{"compound": "Tl3Y2ScTe6", "space_group": "C2/m", "method": "hybrid DFT (HSE06)", "calculated lowest direct bandgap [eV]": 1.40, "calculated energy gap including spin-orbit interaction [eV]": 0.71, "calculated minimum direct band gap with spin-orbit coupling [eV]": 1.13}
{"compound": "C12H12CoN10O10S2", "space_group": "P-1", "method": "hybrid DFT (HSE06)", "calculated lowest direct bandgap [eV]": 4.27}
{"compound": "Li6OF4", "space_group": "Cmcm", "method": "hybrid DFT (HSE06)", "calculated lowest direct bandgap [eV]": 6.29, "calculated energy gap including spin-orbit interaction [eV]": 6.27}
{"compound": "YZnPO", "space_group": "R-3m", "method": "hybrid DFT (HSE06)", "calculated lowest direct bandgap [eV]": 2.12}
{"compound": "Cs5Rb3Cl8", "space_group": "R-3m", "method": "hybrid DFT (HSE06)", "calculated lowest direct bandgap [eV]": 6.20, "calculated energy gap including spin-orbit interaction [eV]": 6.14}
{"compound": "KCuMgSe2", "space_group": "P2/c", "method": "hybrid DFT (HSE06)", "calculated lowest direct bandgap [eV]": 3.28, "calculated energy gap including spin-orbit interaction [eV]": 3.21}
{"compound": "Rb3K2CuAs2", "space_group": "R-3m", "method": "hybrid DFT (HSE06)", "calculated lowest direct bandgap [eV]": 1.72, "calculated energy gap including spin-orbit interaction [eV]": 1.43}
{"compound": "Tl2Sn2S5", "space_group": "C2/c", "expt.": "band gap = 1.17 eV", "method": "hybrid DFT (HSE06)", "calculated lowest direct bandgap [eV]": 2.19, "calculated energy gap including spin-orbit interaction [eV]": 2.10}